{"compound": "LuLaRu6Si4", "space_group": "P6/mmm, hexagonal", "method": "PBEsol", "cell volume V (12 atoms) [Å³]": 191.2}